Calculated properties

r²SCAN run on HfZr2Ni4Bi2Sb2 [I-42m] finished: energy above hull = 0.0 meV/atom, cohesive energy = 4.75 eV/atom, density = 9.18 g/cm³, formation energy with spin-orbit coupling = -0.548 eV/atom